{"compound": "antiperovskite Tb3InN", "method": "r2SCAN", "differential Raman cross section per unit volume of the strongest line [×10⁻⁹ per cm per sr]": 0, "total Raman scattering efficiency S [×10⁻⁹ per cm per sr]": 0}
{"compound": "Ba2FeTaO6 (barium iron tantalate)", "space_group": "P4/mmm, No. 123", "method": "r2SCAN", "remark": "not the ground state", "a [Å]": 4.025, "c lattice constant [Å]": 8.322, "crystal density [g/cc]": 7.484, "nearest-neighbor distance averaged over all atoms [Å]": 2.148, "shortest Fe–neighbor distance in the first coordination shell [Å]": 2.012, "first-shell Fe bond distance (max.) [Å]": 2.196}
{"compound": "KZr2Se6 (potassium zirconium selenide)", "space_group": "Immm, No. 71", "method": "r²SCAN+rVV10", "bare Drude plasma energy [eV]": 4.42, "smallest principal value of unscreened ħω_p [eV]": 0.11, "lowest plasmon energy ħω_pl [eV]": 16.22, "interband transition threshold [eV]": 1.46, "solar energy absorption of an opaque layer [%]": 59}
{"compound": "Mg-Au-Ga compound Mg2AuGa", "space_group": "Fm-3m, No. 225", "method": "r2SCAN", "bare Drude plasma energy [eV]": 8.86, "lowest plasmon energy ħω_pl [eV]": 12.25, "−ε′/ε″ (633 nm)": 3.9, "solar energy absorption of an opaque layer [%]": 11, "visible transmittance T_vis at a film thickness of 10 nm [%]": 29, "mean interband ε″ (800–2500 nm)": 54}
{"compound": "Sr-Cu-Au-Sn compound SrCuAuSn2", "space_group": "I-4m2, No. 119", "method": "r2SCAN", "bare Drude plasma energy [eV]": 5.53, "smallest principal value of unscreened ħω_p [eV]": 5.12, "lowest plasmon energy ħω_pl [eV]": 12.28, "solar energy absorption of an opaque layer [%]": 43, "visible transmittance T_vis at a film thickness of 10 nm [%]": 27, "spectral extent of optical hyperbolicity [eV]": 0.00}
{"compound": "epsilon-tellurium tetraiodide", "system": "-2.4% (001) biaxial strain", "method": "rev-vdW-DF2", "conduction-band effective mass [m_e]": 0.91}
{"compound": "La2NpN4 (lanthanum neptunium nitride)", "space_group": "Pbam, No. 55", "method": "r2SCAN", "ΔEf [eV/atom]": -1.59}
{"compound": "Cs2NpI4Cl2", "space_group": "C2/m, No. 12", "method": "HSE06", "theoretical VBM–CBM gap [eV]": 2.40}
{"compound": "ZrTe(10-10) covered by Li(100)", "method": "r²SCAN+rVV10", "work of interfacial separation [J/m²]": 0.983, "shortest distance across the interface [Å]": 2.62, "ΔΦ (Li relative to ZrTe) [eV]": -1.56}
{"compound": "Mn-Pt-Zn compound MnPt3Zn", "space_group": "C2/c, No. 15", "method": "r2SCAN", "electric field gradient (EFG) Vzz at manganese nuclei [×10²¹ V/m²]": -2.79, "quadrupole asymmetry parameter for manganese": 0.20, "Mn quadrupolar coupling magnitude [MHz]": 22.3, "highest zero-field quadrupole resonance frequency of the Mn nuclei [MHz]": 6.64, "electric field gradient (EFG) Vzz at zinc nuclei [×10²¹ V/m²]": -2.63, "quadrupole asymmetry parameter for zinc": 0.07}
{"compound": "Ca-Mn-Pt-Ga compound Ca2MnPt4Ga3", "space_group": "P-4m2, No. 115", "method": "r2SCAN", "electric field gradient (EFG) Vzz at calcium nuclei [×10²¹ V/m²]": 1.21, "quadrupole asymmetry parameter for calcium": 0.11, "Ca quadrupolar coupling magnitude [MHz]": 1.19, "highest zero-field quadrupole resonance frequency of the Ca nuclei [MHz]": 0.256, "electric field gradient (EFG) Vzz at manganese nuclei [×10²¹ V/m²]": 0.80, "quadrupole asymmetry parameter for manganese": 0.00}
{"compound": "KBePO4 (potassium beryllium phosphate)", "space_group": "Pna2_1, No. 33", "system": "substitutional nitrogen impurity at the oxygen site, crystallographic site 4a located at 0.25, 0.04, 0.23", "method": "r²SCAN with HSE06 band edges", "unpaired-electron count n_unp at a net charge of +2": 1, "unpaired-electron count n_unp at a net charge of +1": 0.00, "unpaired-electron count n_unp at a net charge of 0": 1, "unpaired-electron count n_unp at a net charge of -1": 0.00}
{"compound": "D0a TiCu3", "method": "r2SCAN", "ρ(300 K) [micro-ohm cm]": 28.0}
{"compound": "amorphous SiO2/largely crystalline HfO2 with a mixed oxide layer of 50% Tb and 50% W", "method": "r2SCAN", "remark": "a learned potential made the glass", "ΔVt [V]": -0.208, "change in thickness on adding the layer [Å]": 3.497, "formation energy E_f per cation (crystalline oxide reference) [eV]": -0.129}
{"compound": "Sn2SiSe6", "space_group": "C2/c, No. 15", "method": "r²SCAN+rVV10", "r2SCAN Boltzmann-transport lattice thermal conductivity κl along the best-conducting direction at 300 K [W/mK]": 0.65}
{"compound": "EuBi17Sb6Se35Br", "space_group": "Pm, No. 6", "method": "r²SCAN+rVV10", "mean atomic volume [Å3/atom]": 29.4}